First-principles data

PET-OMat-S (machine-learned potential) gives MnFe2Ni (space group #139) a bulk modulus of 159 GPa. GGA-PBEsol predicts that Hf2N2O (space group #139) has a bulk modulus of 170 GPa. r²SCAN predicts that HoBi2O4I (space group P4/mmm) has a bulk modulus of 74 GPa. GGA-PBEsol gives Ti4Ir (space group #87) a bulk modulus of 152 GPa. r2SCAN+rVV10 predicts that SrSn2Sb2 (space group #166) has a bulk modulus of 41 GPa. r²SCAN gives ZnSb2O6 (space group #162) a bulk modulus of 143 GPa. r²SCAN predicts that Sn3PS4F3 (space group #146) has a bulk modulus of 10 GPa. r²SCAN gives LuCu6In6 (space group #71) a bulk modulus of 99 GPa. GGA-PBEsol predicts that V5B2As (space group I4/mcm) has a bulk modulus of 241 GPa. r²SCAN predicts that HfCu (space group P4/nmm) has a bulk modulus of 136 GPa. r2SCAN+U+rVV10 predicts that CrTa2F12 (space group #2) has a bulk modulus of 22 GPa. r²SCAN gives ZrNiAl2 (space group #63) a bulk modulus of 139 GPa.